DFT results

When CsCuS4 in P2_12_12_1 is calculated with r²SCAN + SOC (remark: The holes are so heavy that they may hop rather than move in bands, which the calculation assumes), the a-axis electrical conductivity per relaxation time σ/τ of the undoped material at 900 K is 0.00027 ×10¹⁸ per Ω m s, the undoped electrical conductivity over relaxation time along the b axis at 900 K is 1.3e-05 ×10¹⁸ per Ω m s and the undoped conductivity σ along lattice vector c divided by scattering time τ at 900 K is 4.8e-06 ×10¹⁸ per Ω m s.

When PbTe in P6_3/mmc is calculated with HSE06 + SOC, the a-axis electrical conductivity per relaxation time σ/τ of the undoped material at 300 K is 6.1 ×10¹⁸ per Ω m s, the a-axis electrical conductivity per relaxation time σ/τ of the undoped material at 600 K is 9.4 ×10¹⁸ per Ω m s, the a-axis electrical conductivity per relaxation time σ/τ of the undoped material at 900 K is 14 ×10¹⁸ per Ω m s, the undoped conductivity σ along lattice vector c divided by scattering time τ at 300 K is 16 ×10¹⁸ per Ω m s, the undoped conductivity σ along lattice vector c divided by scattering time τ at 600 K is 25 ×10¹⁸ per Ω m s and the undoped conductivity σ along lattice vector c divided by scattering time τ at 900 K is 36 ×10¹⁸ per Ω m s.